Calculated properties

When Ga4AlP2Sb3 (Cm) is calculated with DFT (PBEsol), the volume of the unit cell is 497.9 Å³ and the number of formula units Z is 2.
We ran rev-vdW-DF2 on GeBi2Te4 (R-3m) and found that its volume of the unit cell (hexagonal axes) is 683.1 Å³, its number of atoms in the cell is 21 and its volume per atom is 32.53 Å³.
When CsK4ClI4 (Immm) is calculated with MACE-MPA-0 (machine-learned potential), the volume of the unit cell is 912.4 Å³ and the number of formula units Z is 2.
We ran r2SCAN meta-GGA on Zn2MoSiN4 (Pc) and found that its volume of the unit cell (Z = 8) is 664.3 Å³.